orthorhombic CsCu2Br3(010) surface (Cmcm), Cs termination above Br; r2SCAN+rVV10; isotropic surface stress f (tensile positive): 0.0 N/m
tetragonal Rh2VSn(112) surface (I4/mmm), Rh2VSn termination above Rh2VSn; DFT-r2SCAN; isotropic surface stress f (tensile positive): 2.8 N/m
rhombohedral Cr5Al2C3(01-12) surface (R-3m), Al termination above Cr, Cr, C and CrC; DFT-r2SCAN; isotropic surface stress f (tensile positive): 1.4 N/m
orthorhombic Sc2InSe4(023) surface (Cmcm), a half-occupied layer of Se termination above Se and Se; DFT-r2SCAN; isotropic surface stress f (tensile positive): -0.1 N/m
tetragonal Ni3Pt(101) surface (I4/mmm), a half-occupied layer of Ni termination above Ni and Pt; DFT-r2SCAN; isotropic surface stress f (tensile positive): 1.0 N/m
monoclinic Ba2GeSe2S2(10-1) surface (P2_1/m), Ba termination above S; r2SCAN+rVV10; isotropic surface stress f (tensile positive): 0.1 N/m
YHf2N3 (P-3m1), (10-11) surface, ending in half a plane of Y over N; DFT-r2SCAN; isotropic surface stress f (tensile positive): 2.5 N/m
trigonal Sc2Hf3N4(10-13) surface (P-3m1), HfN termination above ScN; DFT-r2SCAN; isotropic surface stress f (tensile positive): 2.6 N/m
tetragonal AgIn2AsTe2(001) surface (I-4m2), a half-occupied layer of Ag termination above Te; r2SCAN+rVV10; isotropic surface stress f (tensile positive): 0.0 N/m
tetragonal bismuth oxysulfide (Bi2O2S) (I4/mmm), (103) slab, O termination above Bi; DFT-r2SCAN; isotropic surface stress f (tensile positive): -0.5 N/m
orthorhombic Ba3Al2Sn2(001) surface (Immm), Ba termination above Sn; DFT-r2SCAN; isotropic surface stress f (tensile positive): 0.7 N/m
monoclinic Rb2ZrMo3O12(100) surface (C2/c), O termination above O and Rb; DFT-r2SCAN; isotropic surface stress f (tensile positive): 0.2 N/m
tetragonal ScTiCu4(100) surface (P4/mmm), a half-occupied layer of ScCu2 termination above TiCu2; DFT-r2SCAN; isotropic surface stress f (tensile positive): 1.2 N/m
HfGe (Fm-3m), (110) surface, ending in half a plane of HfGe over HfGe; DFT-r2SCAN; isotropic surface stress f (tensile positive): 1.3 N/m
rhombohedral BiSiTe3(10-17) surface (R-3), Te termination above Te (out of SiTe), Si (out of SiTe), BiTe and Te; r2SCAN+rVV10; isotropic surface stress f (tensile positive): 0.2 N/m
FeRh4Ge2 (R-3m), (10-11) surface, ending in Rh over Ge, Rh and Fe; DFT-r2SCAN; isotropic surface stress f (tensile positive): 1.5 N/m
rhombohedral Ba4HfO6(01-12) surface (R-3c), a half-occupied layer of Ba termination above O; DFT-r2SCAN; isotropic surface stress f (tensile positive): 0.5 N/m
tetragonal Y2IrAgC(001) surface (P4/mmm), a half-occupied layer of IrAg termination above Y2C; DFT-r2SCAN; isotropic surface stress f (tensile positive): 1.0 N/m
Zr7S12 (P-1), (010) surface, ending in 2 S over 2 S and 4 Zr; DFT-r2SCAN; isotropic surface stress f (tensile positive): 0.4 N/m
hexagonal La3ZrSb5(0001) surface (P6_3/mcm), a half-occupied layer of ZrSb2 termination above La3Sb3; r2SCAN+rVV10; isotropic surface stress f (tensile positive): 0.0 N/m
Ca4Mg3Ag (P4/mmm), (104) surface, ending in Ca4Mg3Ag over Ca4Mg3Ag; DFT-r2SCAN; isotropic surface stress f (tensile positive): 0.1 N/m
BaAg4Te3 (P4/mmm), (001) surface, ending in half a plane of Ba over Te; r2SCAN+rVV10; isotropic surface stress f (tensile positive): -1.1 N/m
orthorhombic Pu3Co(021) surface (Cmcm), Pu termination above PuCo; DFT-r2SCAN; isotropic surface stress f (tensile positive): 0.8 N/m
orthorhombic Y2CoC(105) surface (Immm), a half-occupied layer of Y termination above a half-occupied layer of CoC, a half-occupied layer of Y and Y; r2SCAN+rVV10; isotropic surface stress f (tensile positive): 0.9 N/m
tetragonal VAuAl(001) surface (P4/nmm), Au termination above Al; DFT-r2SCAN; isotropic surface stress f (tensile positive): 0.0 N/m
zircon-type calcium chromate(101) surface, Ca termination above 2 O; DFT-r2SCAN; isotropic surface stress f (tensile positive): 0.3 N/m
cubic RbSm3F10(111) surface (Fm-3m), 3 F termination above 3 F and RbSm3; DFT-r2SCAN (remark: 4f levels left out); isotropic surface stress f (tensile positive): 1.7 N/m
beta-TiFeH (Pmma), (100) surface, ending in half a plane of H over TiFe; DFT-r2SCAN; isotropic surface stress f (tensile positive): 1.7 N/m
CaMgNi4 (F-43m), (100) surface, ending in half a plane of Ca over 2 Ni; DFT-r2SCAN; isotropic surface stress f (tensile positive): 2.0 N/m
alpha-manganese arsenide(0001) surface, a half-occupied layer of Mn termination above As; DFT-r2SCAN; isotropic surface stress f (tensile positive): 0.8 N/m
monoclinic Y6S5(10-1) surface (C2/m), Y6S5 termination above Y6S5; DFT-r2SCAN; isotropic surface stress f (tensile positive): 1.5 N/m
GeNTe (C2/m), (11-1) surface, ending in Te over Ge; r2SCAN+rVV10; isotropic surface stress f (tensile positive): 0.2 N/m